Formula; Symmetry; System; Theory; Result
Ta2Ag; I4/mmm, tetragonal; -; AM05; frequency of the lowest Γ-point optical mode (negative values denote imaginary frequencies) 89.91 cm⁻¹
RbCuBr2F; P2_1/m, monoclinic; -; r²SCAN+rVV10; VB1–VB2 splitting in the spin channel of the VBM 0.18 eV
La2Ni5B4; C2/m; (20-1) surface, ending in B over La; r2SCAN; tensile surface stress τ averaged over in-plane directions 2.3 N/m
Pd6Sn2Te; P-62m, hexagonal; -; r2SCAN; density of states at the Fermi energy 0.33 per eV per atom
Ta5Hg; P4/mmm; -; MS-PBEl; near-Fermi-level density of states (DOS, window half-width ≈ 0.2 eV) 1.058 states/eV per atom
Cu2SbTe2; P6_3/mmc, hexagonal; -; r²SCAN+rVV10; density of states at the Fermi energy 0.43 per eV per atom
C20H36BrCuN4; I-4m2, tetragonal; -; r²SCAN+rVV10; "ratio of bulk modulus to shear modulus 2.73; compressional wave velocity 3.71 km/s; shear sound velocity 1.84 km/s; Debye velocity 2.07 km/s; Debye temperature 285 K; minimum lattice thermal conductivity κ_min 0.88 W/m·K"
InGa2Al2Sb5; Cm, monoclinic; (010) face, 6.6 Å film; HSE06; "average nearest-neighbor distance 2.671 angstrom; distance between the top and bottom atomic planes of the slab 5.129 angstrom; shortest nearest-neighbor distance 2.638 angstrom"
K2SrZn2O4; C2/m, monoclinic; at 300 K; r2SCAN; "phononic part of the thermal conductivity for heat flow along the crystallographic a axis 1.9 W/m·K; lattice thermal conductivity κ_l in the b direction 2.8 W/m·K; c-axis lattice thermal conductivity 2.9 W/m·K"
CsPCl6; R-3m, rhombohedral; -; r²SCAN+rVV10; "E above hull 20 meV atom⁻¹; cohesive energy of the solid 2.73 eV/atom; volumetric mass density 2.80 g/cc"
WInO4; Cmmm, orthorhombic; -; PBEsol; near-Fermi-level density of states (DOS, window half-width ≈ 0.4 eV) 0.248 states/eV per atom
BaSr2Zn6; P6/mmm, hexagonal; -; r2SCAN; "average volume of barium atoms by Bader partitioning 28.6 Å^3; average volume of strontium atoms by Bader partitioning 21.4 Å^3; average volume of zinc atoms by Bader partitioning 27.4 Å^3"
dicalcium aluminate; Ima2, orthorhombic; substitutional Y impurity at the Ca site (YCa), 1 in 8; r²SCAN+D3(BJ); net spin magnetization integrated over the cell 1 μB
CrFe5Al6; Cmmm, orthorhombic; -; r2SCAN; "ρλ along the worst axis 21.0 ×10⁻¹⁶ Ω m²; degree of transport spin polarisation 8 %"
CdBiSeS; R3m, rhombohedral; -; HSE06; near-Fermi-level density of states (DOS, window half-width ≈ 0.2 eV) 0.489 states/eV per atom
CaLaMg2Au4; R-3m; -; r2SCAN; "Ca 3d partial density of states at the Fermi level per eV per Ca atom 0.45; La 5d partial density of states at the Fermi level per eV per La atom 1.15; La 4f partial density of states at the Fermi level per eV per La atom 0.12; Au 5d partial density of states at the Fermi level per eV per Au atom 0.049"
NaMg2AlSeS3; Cm, monoclinic; +1% biaxial strain in the (010) plane; r2SCAN; volume 23.7 Å³/atom
YMgAlS4; Imma, orthorhombic; -; r2SCAN; "rms displacement of Y along the a axis at 298 K 0.097 angstrom; RMS atomic displacement (Y, b axis, 298 K) 0.082 angstrom; r.m.s. amplitude of thermal vibration of Y along the c-axis at T = 298 K 0.096 angstrom; rms displacement of Mg along the a axis at 298 K 0.104 angstrom; RMS atomic displacement (Mg, b axis, 298 K) 0.117 angstrom; r.m.s. amplitude of thermal vibration of Mg along the c-axis at T = 298 K 0.107 angstrom"
Sr6YAl(BO3)6; R-3, rhombohedral; -; r2SCAN; "r.m.s. amplitude of thermal vibration of Sr along the c-axis at T = 298 K 0.084 angstrom; r.m.s. amplitude of thermal vibration of Sr transverse to the c-axis at T = 298 K 0.083 angstrom; r.m.s. amplitude of thermal vibration of Y along the c-axis at T = 298 K 0.067 angstrom; r.m.s. amplitude of thermal vibration of Y transverse to the c-axis at T = 298 K 0.074 angstrom; r.m.s. amplitude of thermal vibration of Al along the c-axis at T = 298 K 0.064 angstrom; r.m.s. amplitude of thermal vibration of Al transverse to the c-axis at T = 298 K 0.070 angstrom"
ScBi3Se4Te2; Cm, monoclinic; -; r²SCAN+D3(BJ); computed minimum direct band gap 0.851 eV
Ti2ZrSe2Te4; P3m1, trigonal; +1.6% biaxial strain in the (0001) plane; r²SCAN+rVV10; "near-Fermi-level density of states (DOS, window half-width ≈ 0.2 eV) 0.541 states/eV per atom; E_strain 4.994 meV atom⁻¹; mean in-plane stress σ_∥ (positive = tensile) 1.775 GPa"
ScNiSi3; Cmmm, orthorhombic; neutral Sc self-interstitial (Sc_{i}), 50-atom cell, from the pure elements; r²SCAN+rVV10; defect formation enthalpy ΔH_f 1.21 eV
Sc3AgN; I4/mcm, tetragonal; neutral N vacancy (VN); r2SCAN; net moment change per monovacancy (ΔM_vac) 0.00 μB
Zn3InGaO6; R3m, rhombohedral; substitutional Li impurity at the Zn site (LiZn), site 3a at 0 0 0.12, in the growth that favours it most; r²SCAN with HSE06 band edges; "formation energy at the VBM for charge state +1 1.92 eV; formation energy at the VBM for charge state 0 1.97 eV; formation energy at the VBM for charge state -1 2.62 eV"